Calculated properties

| formula | theory | remark | result |
|---|---|---|---|
| bilayer PbBi2Te2S2 | r2SCAN+rVV10 | this method failed a lab check: work of separation | ideal work of separation 0.295 J/m2 |
| BaPd(010) (Cmcm) on NbRuSb(110) (F-43m) | r2SCAN+rVV10 | this method failed a lab check: work of separation | work of separation W_sep 1.61 J/m2 |
| Ti2O(01-11) (P-3m1) on AlInN2(100) (Pmc2_1) [wurtzite (11-20)] | r2SCAN+rVV10 | this method failed a lab check: work of separation | work of separation W_sep 3.02 J/m2 |
| B-terminated aluminium diboride-type NbB2(0001) with an Au(111) overlayer | r2SCAN+rVV10 | - | work of separation W_sep 2.42 J/m2; adhesion work (no more than twice the surface energy of the metal) 2.42 J/m2; equilibrium interface separation deq 2.13 Å |
| Cu(111) (Fm-3m) on K2O(111) (Fm-3m) | r2SCAN+rVV10 | this method failed a lab check: work of separation | work of separation W_sep 0.549 J/m2 |
| TaNiTe5 in bilayer form | r2SCAN+rVV10 | this method failed a lab check: work of separation | ideal work of separation 0.350 J/m2 |
| SnTe(110) (Fm-3m) on Sr3BiN(110) (Pm-3m) | r2SCAN+rVV10 | - | work of separation W_sep 0.67 J/m2; shortest nearest-neighbour distance across the interface 3.22 Å; interface dipole barrier 2.45 eV |
| Pm-3m LuMg(110) on Fm-3m TaN(100) | r2SCAN+rVV10 | - | work of separation W_sep 2.83 J/m2; shortest nearest-neighbour distance across the interface 2.23 Å; interfacial contact potential 0.913 eV |
| Nb5Ge3(110) (I4/mcm) on MgTe(11-20) (P6_3mc) | r2SCAN+rVV10 | this method failed a lab check: work of separation | work of separation W_sep 1.49 J/m2 |
| Nb(110) (Im-3m) on KDyS2(10-14) (R-3m) | r2SCAN+rVV10 | this method failed a lab check: work of separation | work of separation W_sep 1.30 J/m2 |
| KLaS2(10-11) (R-3m) on YOF(0001) (R-3m), coincidence cell 3 | r2SCAN+rVV10 | - | work of separation W_sep 0.308 J/m2; shortest nearest-neighbour distance across the interface 2.56 Å; interface dipole barrier -0.454 eV |
| ScPt(110) (Pm-3m) on ScAs(100) (Fm-3m) | r2SCAN+rVV10 | - | work of separation W_sep 1.68 J/m2; shortest nearest-neighbour distance across the interface 2.58 Å; interfacial contact potential -0.648 eV |